In$_2$AlGaTe$_4$ [I-42m]
functional: r²SCAN
atomic volume: 31.1 Å3/atom

SrThV2O8 [I-4m2]
functional: r²SCAN
atomic volume: 14.8 Å3/atom

LiHg$_2$InS$_4$ [I-4]
functional: MACE-MPA-0 (machine-learned potential)
atomic volume: 25.1 Å3/atom

monolayer α-In2Se3 (tetrahedral In down) on Sn(100)
functional: r2SCAN+rVV10
energy per unit area to separate the interface into unrelaxed slabs: 0.309 J/m²
interface distance d: 3.432 angstrom
WF of the contact: 4.190 eV
vacuum level shift on adding the 2D layer: 1.415 eV

YInSi$_2$O$_7$ [C2]
functional: HSE06
formation energy from the elements: -2.87 eV/atom

HfO$_2$(10-1) (P2$_1$/c) with a HfZrO$_4$(101) (P-1) [baddeleyite (-101)] overlayer
functional: r2SCAN+rVV10
work of separation W$_{sep}$: 3.73 J/m²
smallest cross-interface atomic separation: 2.04 angstrom
interface dipole potential: 0.02 eV

Ca3Ni7B2 [R-3m]
functional: r2SCAN with spin–orbit coupling
remark: The undoped crystal's own electrons and holes change the coefficient by 10 μV/K or more up to 10²¹ per cm³ at 300 K, up to 10²¹ at 600 K and up to 10²¹ at 900 K, and the second set's often at heavier doping and lower temperature too. Those values, of which some even have their sign reversed, hang on the overlap, and on giving electrons and holes the same relaxation time. r2SCAN can close a real gap. HSE06 gives these bands no gap
undoped thermopower S at 300 K with relaxation time inversely proportional to the DOS: 0 μV/K
undoped thermopower S at 600 K with relaxation time inversely proportional to the DOS: -9 μV/K
undoped thermopower S at 900 K with relaxation time inversely proportional to the DOS: -14 μV/K

MoSeTe/PtSTe bilayer
functional: r2SCAN+rVV10 with HSE06 band edges
remark: this method failed a lab check: barrier for holes
barrier height for holes going from PtSTe to MoSeTe: 0.0907 eV